First-principles data

compound  symmetry  theory  highest principal refractive index n_max (1550 nm)
Ag2AlBSe4  I-4  r2SCAN+rVV10 with the gap of HSE06, with independent particles  2.64